First-principles data

MoNi3 [Pm-3n]
functional: DFT (PBEsol)
conventional cell volume (8 atoms): 93.14 Å³
volume per atom: 11.64 Å³

CoPtSi2 [P2_1]
functional: DFT (r2SCAN)
conventional cell volume (8 atoms): 100.2 Å³
volume per atom: 12.52 Å³

FeGeO16Ti6 [Pmmn]
functional: r²SCAN+U
conventional cell volume (Z = 2): 493.4 Å³
volume per atom: 10.28 Å³

CaMgSe4Zn2 [Imm2]
functional: DFT (PBEsol)
conventional cell volume: 870.8 Å³
number of atoms in the cell: 32
volume per atom: 27.21 Å³

C2Nb6Ni3V3 [Imm2]
functional: DFT (r2SCAN)
conventional cell volume: 763.8 Å³
number of atoms in the cell: 56

Mo2ReS8W [Imm2]
functional: PBE+D3(BJ)
conventional cell volume: 412.2 Å³
number of atoms in the cell: 24
volume per atom: 17.17 Å³

Ag2Cu2O6Te [C2/m]
functional: DFT (PBEsol)
conventional cell volume (22 atoms): 304.3 Å³

GaAlS3 [C2/m]
functional: DFT (PBE)
conventional cell volume (20 atoms): 391.1 Å³
volume per atom: 19.55 Å³

Th2MgZnAs2N2 [P-4m2]
functional: DFT (r2SCAN)
conventional cell volume: 156.2 Å³
number of formula units Z: 1

IPr3S8Si2 [C2/c]
functional: r²SCAN+rVV10
conventional cell volume (Z = 4): 1349 Å³

CNaNpO5 [Pmn2_1]
functional: DFT (r2SCAN)
conventional cell volume (16 atoms): 227.4 Å³
volume per atom: 14.21 Å³

InPd2Zn [P6_3/mmc]
functional: DFT (LDA)
conventional cell volume (Z = 2): 131.4 Å³
volume per atom: 16.43 Å³

marcasite-type RuSb2 [Pnnm]
functional: DFT (r2SCAN)
conventional cell volume: 129.0 Å³
number of atoms in the cell: 6

Zn4GeSiO8 [P3m1]
functional: SevenNet-0 (machine-learned potential)
conventional cell volume: 159.9 Å³
number of formula units Z: 1

AlAu [Pnma]
functional: DFT (PBEsol)
conventional cell volume (8 atoms): 136.2 Å³

CoNi5 [C2/m]
functional: DFT (r2SCAN)
conventional cell volume: 126.5 Å³
number of formula units Z: 2
volume per atom: 10.54 Å³